Calculated properties

Within r2SCAN+rVV10, HoSmRb2Te4 (P2/m) is found to have a formation energy per atom of -1.65 eV per atom. WIr3O8 (Immm) was studied in r2SCAN+D3(BJ)-ATM, where its formation energy per atom equals -1.27 eV per atom. HgZnCd2S4 (Pc) (2 + 2 superlattice) was studied in LDA, where its formation energy per atom equals -0.65 eV per atom. Within AM05, Pt4S3O (I-42m) (remark: doubtful: it includes the strain energy of another functional's geometry) is found to have a formation energy per atom of -0.34 eV per atom. AlCsC2S3O3 (P1) was studied in HSE06, where its formation energy per atom equals -1.08 eV per atom. NbTaSb2 (P21/m) was studied in r2SCAN+rVV10, where its formation energy per atom equals -0.23 eV per atom. Ga2InY2Sb5 (I4mm) was studied in r2SCAN, where its formation energy per atom equals -0.44 eV per atom. Within r2SCAN+U, Pu3I3Cl5 (P-62m) is found to have a formation energy per atom of -2.04 eV per atom.